intermetallic Ti3MoRh (space group Cmcm, No. 63) by r²SCAN => C44 61.3 GPa, C55 120 GPa, C66 63.2 GPa
Pb(001) in contact with B-type pentoxide-structured Ta2O5(100) by r²SCAN+rVV10 with HSE06 band edges => Schottky barrier height for electrons 0.413 eV
indium gallium titanium fluoride (InGaTiF6) (space group C2, No. 5) by r²SCAN+U => hole effective mass at 20° from the a* axis 1.1 m0, m*h,b 1.9 m0, hole effective mass at 20° from the c axis 2.7 m0
CoSn2(110)/rhombohedral LaAlO3(10-11) by r²SCAN+rVV10 => shortest distance across the interface 2.10 angstrom, interfacial dipole shift 1.35 eV
Fm-3m SnTe(100) on Fd-3m Ge(100) by r²SCAN+rVV10 => work per unit area to separate the interface into two free surfaces 0.916 J m-2, shortest distance across the interface 2.67 angstrom, interfacial dipole shift -0.276 eV
intermetallic Mg2Pd6Ag (space group P4_2/mnm, No. 136) by r²SCAN => interband ε2 at 3 eV 10, interband ε2 at 5 eV 5.0
scandium beryllium silicide (Sc2BeSi) (space group P2_1/m, No. 11) by r²SCAN => D_calc 2.99 g/cc, energy above the lowest-energy combination of other phases 74 meV atom⁻¹, E_coh 4.66 eV per atom, density of states at the Fermi energy 0.62 per eV per atom
Ba8As5Br (space group I-4) by r²SCAN+rVV10 => ab-plane effective electron mass 1.1 m0, electron mass parallel to the c-axis 0.32 m0
CuAs2Se (space group P3m1, No. 156), two-dimensional crystal, 1L nanosheet by rVV10 => cleaving energy 0.80 J m-2
barium titanium niobium oxide (Ba8Ti3Nb4O24) (space group P3m1, No. 156) by r²SCAN => dNN(Nb–O) 1.84 angstrom, dNN(Ti–O) 1.93 angstrom, dNN(Ba–O) 2.66 angstrom
Rb2AgPdF6 (space group Fm-3m) by r²SCAN => computed bandgap 0.00 eV
YScSe3 (space group R3), at 300 K by r²SCAN+rVV10 => frequency below which phonons contribute 50% of κL in 100 nm grains 50 cm-1, frequency below which phonons contribute 90% of κL in 100 nm grains 134 cm-1
intermetallic TaNb3Ru6 (space group Amm2, No. 38) by r²SCAN => E_form -0.22 eV per atom
monoclinic thulium niobate, free carriers (electrons) by r²SCAN+SOC => S (600 K, doping 1e+18 cm⁻³) -775 μV K⁻¹, S (600 K, doping 1e+19 cm⁻³) -577 μV K⁻¹, S (600 K, doping 1e+20 cm⁻³) -380 μV K⁻¹, S (600 K, doping 1e+21 cm⁻³) -195 μV K⁻¹
strontium indium plutonium chloride (SrInPuCl6) (space group P-31c, No. 163) by r²SCAN+rVV10 => unsigned on-site spin magnetic moment (Pu, w/ SOC) 4.55 Bohr magnetons, total spin magnetic moment with spin-orbit coupling 4.86 μB per formula unit
L12 Co3Pt by r²SCAN (remark: metallic, and in good metals electrons carry most of the heat) => B/G 2.07, longitudinal wave velocity 5.20 km s⁻¹, transverse speed of sound 2.82 km s⁻¹, mean sound speed 3.15 km s⁻¹, Debye characteristic temperature 407 K, minimal lattice thermal conductivity (k_min) 1.1 W/m-K
intermetallic LaNiZn (space group P-62m, No. 189), (0001) surface, Ni2Zn3 termination above La3Ni and, on the other side, La3Ni termination above Ni2Zn3 by r²SCAN => average surface energy of the two slab faces 1.24 J m-2, isotropic part of the mean tensile surface stress 1.0 N/m
AgCrHfS4 (space group Imma), at 300 K by r²SCAN => third-order anharmonic force in classically sampled thermal configurations as a percent of the harmonic force 19, four-phonon share of heat-carrying phonon scattering in per cent 10, tunnelling contribution as a percentage of thermal conductivity 5
intermetallic Y5Pd2In (space group I4/mcm, No. 140) by r²SCAN => θCW 15 K
intermetallic Hf2Ni (space group I4/mcm, No. 140), (101) surface, 10.0-Å-thick slab by HSE => DOS within ~0.2 eV of EF 0.678 states/eV per atom
MnAlBr5 (space group C2/c) by r²SCAN+U+rVV10 => dNN(Al–Br) 2.31 angstrom, dNN(Mn–Br) 2.59 angstrom
magnesium tantalum nitride (Mg2TaN3) (space group C2/c, No. 15), free carriers (electrons) by r²SCAN+SOC => S (300 K, doping 1e+18 cm⁻³) -510 μV K⁻¹, S (300 K, doping 1e+19 cm⁻³) -314 μV K⁻¹, S (300 K, doping 1e+20 cm⁻³) -136 μV K⁻¹, S (300 K, doping 1e+21 cm⁻³) -37 μV K⁻¹
intermetallic Mg2Ni3In (space group R-3m, No. 166) by PET-OMat-S (machine-learned potential) => lowest zone-centre optic mode frequency (negative when imaginary) 80.35 cm-1
zinc(II) selenide (space group F-43m, No. 216), Zn-vacancy-assisted migration of Zn-site Sn, zinc-blende, neutral charge state by r²SCAN => migration barrier in all three dimensions 1.34 eV, energy of the highest-lying transition state in which the impurity atom moves 1.27 eV